Simulation summary

trigonal ZrTiS2Se2 (space group P3m1, no. 156) was studied in PBE+D3(BJ), where its conventional cell volume (6 atoms) equals 126.6 Å³.
tetragonal BaB2S4 (space group I422, no. 97) was studied in DFT (r2SCAN), where its unit cell volume equals 302.1 Å³, its number of atoms in the cell equals 14 and its volume per atom equals 21.58 Å³.
ReGa2 (space group P63/mmc) was studied in DFT (PBEsol), where its unit-cell volume (Z = 2) equals 94.91 Å³ and its volume per atom equals 15.82 Å³.
Within DFT (r2SCAN), trigonal Mo3IrCuAl3 (space group P3m1, no. 156) is found to have a cell volume of 124.9 Å³ and a number of formula units Z of 1.
orthorhombic Cs4Be3As2S2 (space group Cccm, no. 66) was studied in HSEsol, where its unit cell volume equals 1202 Å³, its number of formula units Z equals 4 and its volume per atom equals 27.32 Å³.
Within HSEsol, Cs3As (space group P63cm) is found to have a cell volume V of 1091 Å³ and a number of formula units Z of 6.
rhombohedral TiNi4Ga3 (space group R-3m, no. 166) was studied in DFT (r2SCAN), where its volume of the unit cell (hexagonal axes, Z = 3) equals 293.0 Å³.
orthorhombic BaAlCuS3 (space group Cmcm, no. 63) was studied in DFT (r2SCAN), where its unit cell volume (Z = 4) equals 482.5 Å³.
Within DFT (r2SCAN), HgAs4 (space group P41212) is found to have a unit cell volume (20 atoms) of 502.0 Å³.
Within rigid-ion Morse (force field), tetragonal BaCaTiSnO6 (space group I-4, no. 82) is found to have a unit-cell volume (Z = 2) of 254.9 Å³.
Within rVV10, tetragonal Zn2LaPtGa (space group I4mm, no. 107) is found to have a cell volume (Z = 2) of 205.2 Å³.
spinel GeNi2O4 was studied in CHGNet 0.3.0 (machine-learned potential), where its cell volume (Z = 8) equals 578.7 Å³.
monoclinic Sr2Bi3 (space group C2/m, no. 12) was studied in BEEF-vdW, where its unit-cell volume equals 373.9 Å³, its number of formula units Z equals 2 and its volume per atom equals 37.39 Å³.
Sr3Ru(CN)4 (space group Cm) was studied in r2SCAN+rVV10, where its conventional cell volume (24 atoms) equals 402.2 Å³ and its volume per atom equals 16.76 Å³.
Within DFT (r2SCAN), CdHgTe2 (space group Pmn21) is found to have a cell volume of 283.0 Å³ and a number of atoms in the cell of 8.
Within DFT (r2SCAN), monoclinic Fr2Au2Tl (space group C2/c, no. 15) is found to have a conventional cell volume (20 atoms) of 759.0 Å³.
trigonal Ga2AlNP2 (space group P3m1, no. 156) was studied in TM, where its volume of the conventional unit cell equals 102.3 Å³ and its number of formula units Z equals 1.
Within hybrid DFT (HSE06), monoclinic K2NiF2Br2 (space group C2/m, no. 12) is found to have a volume of the conventional unit cell of 320.7 Å³ and a number of atoms in the cell of 14.
monoclinic Tl2MgThS4 (space group C2/c, no. 15) was studied in r2SCAN+rVV10, where its unit cell volume (32 atoms) equals 818.2 Å³.
Within DFT (PBEsol), monoclinic Mg5MnS6 (space group C2/m, no. 12) is found to have a unit cell volume (24 atoms) of 414.5 Å³.
Within PET-OMat-S (machine-learned potential), wurtzite InSb is found to have a unit cell volume (4 atoms) of 146.1 Å³.
La6PbBi (space group Fm-3m) was studied in DFT (r2SCAN), where its cell volume (Z = 4) equals 1049 Å³.
Within DFT (r2SCAN), perovskite CaIrO3 is found to have a unit cell volume of 228.2 Å³ and a number of atoms in the cell of 20.
Within PET-OMAD-S (machine-learned potential), hexagonal TaMo2CN2 (space group P-6m2, no. 187) is found to have a volume of the unit cell (6 atoms) of 61.34 Å³.
Within r2SCAN+D4, rhombohedral Ge2SiAs (space group R-3m, no. 166) is found to have a volume of the unit cell (hexagonal axes) of 539.5 Å³ and a number of formula units Z of 6.
trigonal Nb4Ta3Mo2 (space group P-3m1, no. 164) was studied in PET-OMat-S (machine-learned potential), where its cell volume equals 158.9 Å³ and its number of atoms in the cell equals 9.
Within GFN1-xTB (tight binding), trigonal Sn7Si (space group P3m1, no. 156) is found to have a unit cell volume of 260.2 Å³ and a number of atoms in the cell of 8.
Within r2SCAN+U, MnFeO3 (space group P-1) is found to have a conventional cell volume (10 atoms) of 102.1 Å³ and a volume per atom of 10.21 Å³.
orthorhombic Ba2BiInS5 (space group Cmc21, no. 36) was studied in optB88-vdW, where its cell volume V equals 991.4 Å³ and its number of atoms in the cell equals 36.
MnIr3 (space group P63/mmc) was studied in DFT (r2SCAN), where its cell volume equals 111.1 Å³, its number of atoms in the cell equals 8 and its volume per atom equals 13.89 Å³.
orthorhombic Rb2K2SeS (space group Pmn21, no. 31) was studied in DFT (r2SCAN), where its unit-cell volume equals 411.6 Å³, its number of formula units Z equals 2 and its volume per atom equals 34.30 Å³.
tetragonal TaZnAl2 (space group P4/mmm, no. 123) was studied in vdW-DF3-opt2, where its conventional cell volume equals 61.10 Å³ and its number of formula units Z equals 1.